Simulation summary

When cubic Pb2NiWO6 (space group Fm-3m, no. 225) is calculated with r²SCAN, the unit cell volume is 501.8 Å³ and the number of atoms in the cell is 40.

When orthorhombic Hf2GeO6 (space group Immm, no. 71) is calculated with MACE-MPA-0 (machine-learned potential), the unit cell volume is 186.2 Å³ and the number of atoms in the cell is 18.

We ran r2SCAN+rVV10 on 1T-SiTe2 and found that its unit cell volume is 83.73 Å³ and its number of atoms in the cell is 3.

When Ta2MoB4 (space group Immm) is calculated with r²SCAN, the unit cell volume is 141.7 Å³ and the number of formula units Z is 2.

We ran r²SCAN on nowackiite (Cu6Zn3As4S12) and found that its unit cell volume (hexagonal axes, 75 atoms) is 1433 Å³.

When K2FeCl5 (space group C2/c) is calculated with r2SCAN+rVV10, the unit cell volume (Z = 4) is 855.4 Å³.

When GaSe (space group Fm-3m) is calculated with optB88-vdW, the unit cell volume is 174.0 Å³, the number of formula units Z is 4 and the volume per atom is 21.75 Å³.

When tetragonal NiAg3 (space group I4/mmm, no. 139) is calculated with LDA, the unit cell volume (8 atoms) is 116.1 Å³.

We ran HSE on rhombohedral Cd4ZnO5 (space group R3m, no. 160) and found that its unit cell volume (hexagonal axes, 30 atoms) is 462.3 Å³.

When GaAlO3 (space group R3c) is calculated with MACE-MPA-0 (machine-learned potential), the unit cell volume (hexagonal axes, Z = 6) is 279.4 Å³.

We ran r2SCAN+rVV10 on trigonal PtCo4Ni3 (space group P3m1, no. 156) and found that its unit cell volume is 90.81 Å³, its number of formula units Z is 1 and its volume per atom is 11.35 Å³.

We ran HSE on rock-salt TiC (space group Fm-3m, no. 225) and found that its unit cell volume (8 atoms) is 79.76 Å³.

We ran r²SCAN on Ti4Cu5Ag7 (space group P-43m) and found that its unit cell volume (Z = 1) is 243.8 Å³.

We ran r2SCAN+rVV10 on monoclinic Cs3KPu2Br9 (space group C2/m, no. 12) and found that its unit cell volume (Z = 2) is 1210 Å³ and its volume per atom is 40.34 Å³.

When monoclinic Rb2Al2As2O (space group C2/m, no. 12) is calculated with GGA-PBEsol, the unit cell volume is 332.2 Å³ and the number of formula units Z is 2.

We ran r²SCAN on cubic Lu4GeAs3 (space group Pm-3m, no. 221) and found that its unit cell volume is 183.5 Å³, its number of formula units Z is 1 and its volume per atom is 22.94 Å³.

When hexagonal HfAgIn (space group P63/mmc, no. 194) is calculated with r2SCAN+SOC, the unit cell volume is 120.0 Å³ and the number of atoms in the cell is 6.

We ran r²SCAN on monoclinic ScNbSe4 (space group P2/c, no. 13) and found that its unit cell volume is 291.1 Å³, its number of formula units Z is 2 and its volume per atom is 24.26 Å³.

When monoclinic In2Al8P5Sb2As3 (space group Cm, no. 8) is calculated with MACE-MPA-0 (machine-learned potential), the unit cell volume is 959.9 Å³ and the number of formula units Z is 2.

We ran GGA-PBEsol on rhombohedral AgBe2AlS4 (space group R3m, no. 160) and found that its unit cell volume (hexagonal axes, Z = 3) is 383.8 Å³ and its volume per atom is 15.99 Å³.

When rhombohedral Sr2Rh3Sn (space group R-3m, no. 166) is calculated with PET-OMat-S (machine-learned potential), the unit cell volume (hexagonal axes) is 379.4 Å³ and the number of formula units Z is 3.

When orthorhombic PaB2P2N7 (space group Pmn21, no. 31) is calculated with r²SCAN, the unit cell volume (24 atoms) is 219.8 Å³.

When tetragonal Hf2Pt2InSb (space group I-42d, no. 122) is calculated with GGA-PBEsol, the unit cell volume (24 atoms) is 501.5 Å³.

When trigonal Ga3NPAs (space group P3m1, no. 156) is calculated with GGA-PBE, the unit cell volume (Z = 1) is 113.1 Å³.